Calculated properties

Sn3Se2S4 (P-3m1), temperature: 300; r2SCAN+rVV10; highest directional κL at 300 K (r2SCAN+vdW): 12.1 W/m-K; isotopically pure average lattice thermal conductivity at 300 K (r2SCAN, BTE): 8.38 W/m-K; proportion of heat-carrying phonon scattering due to four-phonon interactions in an r2SCAN BTE calculation at 300 K: 4 %; phonon MFP at 50% of cumulative κL at 300 K from the Boltzmann transport equation with r2SCAN: 43.8 nm